Simulation summary

[DFT (r2SCAN)] GaCu32Li16Ge3Si12 in Fmmm: ΔR between polarizations at 633 nm = 1 points, a* minus b* in the CIE L*a*b* colour space = 60